Computed values

| crystal | space group | system | theory | remark | result |
|---|---|---|---|---|---|
| orthorhombic ScTaIr₂Sb₂ | Pmn2₁, #31 | p-type transport | r²SCAN + spin-orbit coupling | The undoped crystal's own electrons and holes change the coefficient by 10 μV/K or more up to 10¹⁹ per cm³ at 900 K, and the second set's often at heavier doping and lower temperature too. Those values hang on the gap, and on giving electrons and holes the same relaxation time. HSE06 gives these bands a gap of 1.12 eV | Seebeck coefficient at 300 K (doping 1e+18 per cm³) 492 μV/K; Seebeck coefficient at 300 K (doping 1e+19 per cm³) 298 μV/K; Seebeck coefficient at 300 K (doping 1e+20 per cm³) 122 μV/K; Seebeck coefficient at 300 K (doping 1e+21 per cm³) 28 μV/K |
| rhombohedral yttrium indium oxide | R3̄c, #167 | electron transport | r²SCAN + spin-orbit coupling | - | Seebeck coefficient at 300 K (doping 1e+18 per cm³) -389 μV/K; Seebeck coefficient at 300 K (doping 1e+19 per cm³) -200 μV/K; Seebeck coefficient at 300 K (doping 1e+20 per cm³) -62 μV/K |
| monoclinic Ga₂AlAsTe₃ | Cm, #8 | p-type transport | HSE06 + spin-orbit coupling | - | Seebeck coefficient at 300 K (doping 1e+18 per cm³) 463 μV/K; Seebeck coefficient at 300 K (doping 1e+19 per cm³) 274 μV/K; Seebeck coefficient at 300 K (doping 1e+20 per cm³) 123 μV/K; Seebeck coefficient at 300 K (doping 1e+21 per cm³) 25 μV/K |
| monoclinic lithium hafnate | C2/c, #15 | electron transport | HSE06 + spin-orbit coupling | - | Seebeck coefficient at 300 K (doping 1e+18 per cm³) -467 μV/K; Seebeck coefficient at 300 K (doping 1e+19 per cm³) -272 μV/K; Seebeck coefficient at 300 K (doping 1e+20 per cm³) -112 μV/K; Seebeck coefficient at 300 K (doping 1e+21 per cm³) -53 μV/K |
| HfSnO4 | Cmmm | electrons | HSE06 + spin-orbit coupling | - | Seebeck coefficient at 300 K (doping 1e+18 per cm³) -362 μV/K; Seebeck coefficient at 300 K (doping 1e+19 per cm³) -176 μV/K; Seebeck coefficient at 300 K (doping 1e+20 per cm³) -51 μV/K |
| NaCdVO4 | Cmcm | holes | HSE06 + spin-orbit coupling | - | Seebeck coefficient at 300 K (doping 1e+18 per cm³) 554 μV/K; Seebeck coefficient at 300 K (doping 1e+19 per cm³) 357 μV/K; Seebeck coefficient at 300 K (doping 1e+20 per cm³) 177 μV/K; Seebeck coefficient at 300 K (doping 1e+21 per cm³) 102 μV/K |
| austinite (calcium zinc arsenate hydroxide) | - | electron transport | r²SCAN + spin-orbit coupling | - | Seebeck coefficient at 300 K (doping 1e+18 per cm³) -383 μV/K; Seebeck coefficient at 300 K (doping 1e+19 per cm³) -194 μV/K; Seebeck coefficient at 300 K (doping 1e+20 per cm³) -59 μV/K |
| monoclinic Sr₂Al₂GeO₇ | P2₁, #4 | p-type transport | r²SCAN + spin-orbit coupling | The holes are so heavy that they may hop rather than move in bands, which the calculation assumes | Seebeck coefficient at 300 K (doping 1e+18 per cm³) 728 μV/K; Seebeck coefficient at 300 K (doping 1e+19 per cm³) 529 μV/K; Seebeck coefficient at 300 K (doping 1e+20 per cm³) 333 μV/K; Seebeck coefficient at 300 K (doping 1e+21 per cm³) 146 μV/K |
| cubic zirconium(IV) nitride | Fd3̄m, #227 | electron transport | HSE06 + spin-orbit coupling | - | Seebeck coefficient at 300 K (doping 1e+18 per cm³) -424 μV/K; Seebeck coefficient at 300 K (doping 1e+19 per cm³) -231 μV/K; Seebeck coefficient at 300 K (doping 1e+20 per cm³) -82 μV/K |
| tetragonal LaAgF₄ | P4/mmm, #123 | p-type transport | HSE06 + spin-orbit coupling | The holes are so heavy that they may hop rather than move in bands, which the calculation assumes | Seebeck coefficient at 300 K (doping 1e+18 per cm³) 811 μV/K; Seebeck coefficient at 300 K (doping 1e+19 per cm³) 613 μV/K; Seebeck coefficient at 300 K (doping 1e+20 per cm³) 415 μV/K; Seebeck coefficient at 300 K (doping 1e+21 per cm³) 221 μV/K |
| rhombohedral cesium hexafluorobromate | R3̄, #148 | electron transport | r²SCAN + spin-orbit coupling | The electrons are so heavy that they may hop rather than move in bands, which the calculation assumes | Seebeck coefficient at 300 K (doping 1e+18 per cm³) -781 μV/K; Seebeck coefficient at 300 K (doping 1e+19 per cm³) -582 μV/K; Seebeck coefficient at 300 K (doping 1e+20 per cm³) -384 μV/K; Seebeck coefficient at 300 K (doping 1e+21 per cm³) -186 μV/K |
| tetragonal platinum(II) sulfide | - | electron transport | r²SCAN + spin-orbit coupling | The undoped crystal's own electrons and holes change the coefficient by 10 μV/K or more up to 10¹⁸ per cm³ at 600 K and up to 10¹⁹ at 900 K, and the second set's often at heavier doping and lower temperature too. Those values hang on the gap, and on giving electrons and holes the same relaxation time. r2SCAN usually makes a gap too narrow. HSE06 gives these bands a gap of 1.48 eV | Seebeck coefficient at 300 K (doping 1e+18 per cm³) -577 μV/K; Seebeck coefficient at 300 K (doping 1e+19 per cm³) -380 μV/K; Seebeck coefficient at 300 K (doping 1e+20 per cm³) -192 μV/K; Seebeck coefficient at 300 K (doping 1e+21 per cm³) -52 μV/K |
| rhombohedral Ta₂Mo₂O₁₁ | R3̄m, #166 | p-type transport | HSE06 + spin-orbit coupling | - | Seebeck coefficient at 300 K (doping 1e+18 per cm³) 767 μV/K; Seebeck coefficient at 300 K (doping 1e+19 per cm³) 569 μV/K; Seebeck coefficient at 300 K (doping 1e+20 per cm³) 374 μV/K; Seebeck coefficient at 300 K (doping 1e+21 per cm³) 189 μV/K |
| tetragonal AgBS₂ | I4̄2d, #122 | p-type transport | HSE06 + spin-orbit coupling | - | Seebeck coefficient at 300 K (doping 1e+18 per cm³) 659 μV/K; Seebeck coefficient at 300 K (doping 1e+19 per cm³) 462 μV/K; Seebeck coefficient at 300 K (doping 1e+20 per cm³) 270 μV/K; Seebeck coefficient at 300 K (doping 1e+21 per cm³) 109 μV/K |
| Ba6OSe3S2 | C2/m | electrons | HSE06 + spin-orbit coupling | - | Seebeck coefficient at 300 K (doping 1e+18 per cm³) -464 μV/K; Seebeck coefficient at 300 K (doping 1e+19 per cm³) -276 μV/K; Seebeck coefficient at 300 K (doping 1e+20 per cm³) -125 μV/K; Seebeck coefficient at 300 K (doping 1e+21 per cm³) -29 μV/K |
| tetragonal BaAg₂O₄ | I4₁/a, #88 | electron transport | HSE06 + spin-orbit coupling | The electrons are so heavy that they may hop rather than move in bands, which the calculation assumes | Seebeck coefficient at 300 K (doping 1e+18 per cm³) -750 μV/K; Seebeck coefficient at 300 K (doping 1e+19 per cm³) -552 μV/K; Seebeck coefficient at 300 K (doping 1e+20 per cm³) -354 μV/K; Seebeck coefficient at 300 K (doping 1e+21 per cm³) -161 μV/K |